Computed values

[r2SCAN+rVV10] triclinic CoTe₂I [P-1, no. 2]: absorption of a small sphere in water (400 to 700 nm) = 18 μm²/μm³, absorption of a small sphere in water (700 to 1350 nm) = 5.8 μm²/μm³
[DFT-r2SCAN] monoclinic Ga₂IrSr₈ [C2/m, no. 12]: absorption of a small sphere in water (400 to 700 nm) = 28 μm²/μm³, absorption of a small sphere in water (700 to 1350 nm) = 7.4 μm²/μm³